DFT results

formula  space group  functional  result
B33 ZrNi  Cmcm  DFT-r2SCAN  unit-cell volume 132.3 Å³; number of formula units Z 4; volume per atom 16.54 Å³
Ba2CrOsO6  P63mc, #186  DFT-r2SCAN  volume of the conventional unit cell 269.4 Å³; number of atoms in the cell 20